[r2SCAN] ScMg₅Ga₆ in Immm: electric field gradient Vzz at Sc = -0.32 ×10²¹ V/m², asymmetry parameter η of the Sc EFG tensor = 0.43, magnitude of CQ(Sc) = 1.72 MHz, highest NQR transition frequency for Sc = 0.361 MHz
[r²SCAN+rVV10] SrAgAs in P6₃/mmc: bulk modulus K = 58 GPa
[r²SCAN+rVV10] Pnma TiSi(001) on P63/mmc Re(0001): W_sep = 4.22 J m⁻², minimum distance across the interface d_min = 2.42 angstrom, work function of TiSi minus that of Re = -1.14 eV
[r2SCAN] YMgCuGa in F-43m: ΔHf = -0.4 eV atom⁻¹
[r²SCAN+rVV10] TiN(001)/MoN(0001) stack: W_sep = 2.41 J m⁻², work of adhesion (limited to the metal's work of cohesion) = 2.41 J m⁻², contact angle = 69 deg, interfacial spacing d = 1.90 angstrom
[r2SCAN] Ti₇MnAl₂₄ in P4/mmm: bulk modulus K = 113 GPa
[AMSET without the carriers' screening of phonons (r²SCAN's bands fitted to HSE06's, with spin-orbit coupling)] Mg₂HgTe₃ in Imm2, temperature: 600, bands: hse06, carriers: holes, doping: 19: AMSET thermopower at 600 K for 10¹⁹ cm⁻³ hole doping = 417 μV/K, p-type PF_max (AMSET, 600 K) = 8.1 μW/(cm K²), doping-optimised p-type AMSET power factor along the most favourable axis at 600 K = 11.3 μW/(cm K²), AMSET p-type PF_best/PF_worst at 600 K and the optimal doping for the best axis = 1.9, p-type zT_max at 600 K for an assumed κ_lat = 0.36
[r2SCAN] PtAl₄Si in P4/mmm: ρph(300 K) in the ab plane = 18.96 μΩ cm, ρc (phonon-limited, 300 K) = 20.42 μΩ cm, λe-ph = 0.393, electron mean free path at 300 K = 12.19 nm
[r²SCAN+rVV10 with HSE06 band edges] alphaII-VO(PO₄), substitutional Nb on the vanadium site: number of unpaired electrons per defect of charge +3 = 1, number of unpaired electrons per defect of charge +2 = 0.00, number of unpaired electrons per defect of charge 0 = 0.00
[r2SCAN] 51R-SiC in R3m: phonon cut-off frequency ν_max = 978 cm-1, highest zone-center longitudinal optical phonon frequency = 978 cm-1, first moment of the normalized phonon density of states = 602 cm-1, Debye characteristic temperature from the first moment of the phonon spectrum = 1155 K, maximum phonon gap = 108 cm-1, E_ZPE = 112.0 meV per atom; vs experiment: SiC (3C, F-43m): Debye temperature 1200 K (300 K); SiC (zincblende, F-43m): zone-centre LO phonon 962 cm⁻¹ (298 K)
[r2SCAN] CoOsS₄ in P2₁/c: rigidity modulus = 107 GPa, Young's modulus (Y) = 258 GPa
[r²SCAN+SOC] Ag₂CdSiTe₂Se₂ in C2: spin splitting of the valence band = 12 meV, valence-band spin-splitting strength αv = 0.52 eV Å, conduction-band spin splitting = 4 meV, CB spin-splitting coefficient α = 0.35 eV Å
[LDA] NbSeS in P3m1 (remark: doubtful: it includes the strain energy of another functional's geometry): ΔHf = -1.1 eV atom⁻¹
[r2SCAN] AgCu2AsS4 in I-42m: average ion-clamped dielectric constant = 12.05
[r2SCAN] NaAlF4 in Cmcm: effective mass of electrons = 0.59 m_e
[MACE-MPA-0 (machine-learned potential)] NaMgAsO₄ in I4̄: lowest optical-branch frequency at the BZ center (negative for an imaginary mode) = 136.9 cm-1
[r²SCAN+U, scaled to measurement] ZnBeSi₂N₄ in I4̄: Mn²⁺ emission energy (r2SCAN+U) = 2.08 eV
[r2SCAN] Mn₂Ga in I4/mmm: maximum on-site magnetic moment = 3.68 μB, magnetic polarization J = 0.00 T, magnitude of the spin polarization at the Fermi level = 0.00 %, energetic preference for ferromagnetism over the lowest-lying alternative ordering = -22.8 meV per magnetic atom; vs experiment: Mn2Ga (D0_22, I4/mmm): saturation magnetisation 0.59 T (298 K)
[vdW-DF2] YNi4B in P6/mmm, at 7.5 GPa: DOS near EF (about ±0.4 eV) = 0.530 states/eV per atom
[r2SCAN] Y₂AgC in R3̄m: bulk modulus K = 74 GPa
[r²SCAN+U and HSE06] MgFeO(BO₃) warwickite: wavenumber of the highest-lying longitudinal polar phonon = 1469 cm-1
[r²SCAN+rVV10 and r²SCAN] GeSbF₅ in P1 (remark: signs depend on the cell's orientation): piezoelectric coefficient d11 = 16.6 pC/N, piezoelectric coefficient d12 = 0.5 pC/N, piezoelectric coefficient d13 = -9.1 pC/N, piezoelectric coefficient d14 = 26.4 pC/N, piezoelectric coefficient d15 = -49.8 pC/N, piezoelectric coefficient d16 = -19.5 pC/N
[r²SCAN+SOC] B2 TiOs, p-type transport (remark: The undoped crystal's own electrons and holes change the coefficient by 10 μV/K or more up to 10²¹ per cm³ at 300 K, up to 10²¹ at 600 K and up to 10²¹ at 900 K, and the second set's often at heavier doping and lower temperature too. Those values hang on the overlap, and on giving electrons and holes the same relaxation time. HSE06 gives these bands no gap): thermopower at 900 K for a doping level of 1e+18 cm⁻³ = 9 μV/K, thermopower at 900 K for a doping level of 1e+19 cm⁻³ = 9 μV/K, thermopower at 900 K for a doping level of 1e+20 cm⁻³ = 9 μV/K, thermopower at 900 K for a doping level of 1e+21 cm⁻³ = 12 μV/K
[PBEsol] Al5P2As2Sb in R3m: Voigt–Reuss–Hill shear modulus = 38.83 GPa, modulus of elasticity (Hill average) = 98.75 GPa, elastic constant C11 = 130.9 GPa, elastic constant C12 = 45.63 GPa, elastic constant C13 = 38.40 GPa